r2SCAN+rVV10 gives K$_{2}$LiTiAs$_{2}$ (Ibam) a vibrational free energy F$_{vib}$ at T = 50 K of 31 meV/atom, a vibrational free energy F$_{vib}$ at T = 100 K of 27 meV/atom, a vibrational free energy F$_{vib}$ at T = 200 K of 8 meV/atom, a vibrational free energy F$_{vib}$ at T = 298 K of -22 meV/atom, a vibrational free energy F$_{vib}$ at T = 600 K of -157 meV/atom and a vibrational free energy F$_{vib}$ at T = 1000 K of -396 meV/atom.